{"formula": "monoclinic Bi3In5S12", "sg": "No. 12", "case": "v_{S}, on the 4i (0.19, 0, 0.35) site", "xc": "r2SCAN with HSE06 band edges", "remark": "further charges may be stable", "(0/+2) thermodynamic transition level above the valence band edge [eV]": 1.60, "(0/+2) thermodynamic transition level below the conduction band edge [eV]": 0.49}
{"formula": "chalcopyrite MgGeAs2", "case": "H_{i}", "xc": "DD-RSH-CAM", "(-1/+1) thermodynamic transition level above the valence band edge [eV]": 1.24, "(-1/+1) thermodynamic transition level below the conduction band edge [eV]": 0.48}
{"formula": "nowackiite (Cu6Zn3As4S12)", "case": "As_{Zn}", "xc": "HSE", "remark": "further charges may be stable", "(-1/+1) thermodynamic transition level above the valence band edge [eV]": 0.63, "(-1/+1) thermodynamic transition level below the conduction band edge [eV]": 1.01}
{"formula": "monoclinic Zn3O(SO4)2", "sg": "No. 11", "case": "C_{O}, 2e Wyckoff site, (x, y, z) = (0.63, 0.25, 0.26)", "xc": "r2SCAN with HSE06 band edges", "(+1/+2) thermodynamic transition level above the valence band edge [eV]": 1.75, "(+1/+2) thermodynamic transition level below the conduction band edge [eV]": 3.87, "(0/+1) thermodynamic transition level above the valence band edge [eV]": 2.39, "donor ionization energy (0/+1) [eV]": 3.23, "acceptor ionization energy (-1/0) [eV]": 4.04, "(-1/0) thermodynamic transition level below the conduction band edge [eV]": 1.58}
{"formula": "spinel Y2MgS4", "sg": "No. 227", "case": "Ho_{Y}", "xc": "r2SCAN with HSE06 band edges", "remark": "4f levels left out", "(0/+1) thermodynamic transition level above the valence band edge [eV]": 0.03, "donor ionization energy (0/+1) [eV]": 2.75}
{"formula": "triclinic Mg4TiN4", "sg": "No. 2", "case": "Li_{Mg}, on the 2i (0.24, 0.98, 0.09) site", "xc": "r2SCAN with HSE06 band edges", "remark": "further charges may be stable", "acceptor ionization energy (-1/0) [eV]": 0.75, "(-1/0) thermodynamic transition level below the conduction band edge [eV]": 2.03}
{"formula": "Ge2P2S6", "sg": "Pc", "case": "P vacancy, site 2a at 0.83 0.14 0.23", "xc": "r2SCAN+rVV10 with HSE06 band edges", "remark": "further charges may be stable", "(+1/+3) thermodynamic transition level above the valence band edge [eV]": 0.28, "(+1/+3) thermodynamic transition level below the conduction band edge [eV]": 2.61, "(-1/+1) thermodynamic transition level above the valence band edge [eV]": 1.04, "(-1/+1) thermodynamic transition level below the conduction band edge [eV]": 1.85, "(-3/-1) thermodynamic transition level above the valence band edge [eV]": 1.70, "(-3/-1) thermodynamic transition level below the conduction band edge [eV]": 1.19}
{"formula": "rhombohedral InGaO3", "sg": "No. 148", "case": "H_{i}", "xc": "r2SCAN with HSE06 band edges", "(0/+1) thermodynamic transition level above the valence band edge [eV]": 3.40, "donor ionization energy (0/+1) [eV]": 0.02}